Within r²SCAN, tetragonal La2CoO4 [I4/mmm] is found to have a magnetic moment of 0.00 μB/formula unit.
Within PBEsol, Ca2HfVSb4 [P2/m] (remark: another spin order may be lower) is found to have a magnetic moment of 1.57 μB/formula unit.
antiperovskite Ni3InC was studied in r²SCAN, where its magnetic moment equals 0.00 μB/formula unit.
hexagonal Gd2O2S [P-3m1] was studied in PBE, where its magnetic moment equals 0.00 μB/formula unit.
Within PBEsol, KAu2Cd4 [P4_2/mnm] is found to have a magnetic moment of 0.00 μB/formula unit.
ZnAlON [Pna2_1] was studied in r2SCANh, where its magnetic moment equals 0.00 μB/formula unit.
Y2CoWO6 [R-3] was studied in vdW-DF-cx (remark: another spin order may be lower), where its magnetic moment equals 1.91 μB/formula unit.
InTiS2 [R-3m] was studied in r²SCAN, where its magnetic moment equals 0.00 μB/formula unit.